Calculated properties

| crystal | method | remark | result |
|---|---|---|---|
| cubic Rb2S(111)/cubic RbCl(100) interface | r2SCAN+rVV10 | - | work of interfacial separation 0.236 J m-2; minimum interfacial distance 3.20 Å; interface dipole potential -0.847 eV |
| cubic BAs(110)/α-GaF3(01-12) interface | r2SCAN+rVV10 | - | work of interfacial separation 0.98 J m-2; minimum interfacial distance 1.44 Å; interface dipole potential -1.79 eV |
| fcc Cu(110)/orthorhombic Al2TiO5(010) interface | r2SCAN+rVV10 | this method failed a lab check: work of separation | work of interfacial separation 1.08 J m-2 |
| zircon-type TbPO4(100)/rhombohedral NiCl2(0001) interface | r2SCAN+rVV10 | - | work of interfacial separation 0.298 J m-2; minimum interfacial distance 3.09 Å; interface dipole potential 0.200 eV |